Computed values

Compound; Symmetry; Functional; Remark; Result
rhombohedral PbSnSeTe; R3m; r²SCAN; doubtful: the cell's symmetry or starting geometry may have kept it from a lower structure; "volume of the conventional unit cell (hexagonal axes) 370.6 Å³; number of formula units Z 3"
monoclinic LaLuF6; C2/m; r²SCAN; -; volume of the conventional unit cell (32 atoms) 404.2 Å³
orthorhombic Sm2MgO4; Pbam; r²SCANh; -; volume of the conventional unit cell (Z = 2) 183.5 Å³
BaAu2Sn2; I4/mmm; MACE-MPA-0 (machine-learned potential); -; "volume of the conventional unit cell (Z = 2) 274.5 Å³; volume per atom 27.45 Å³"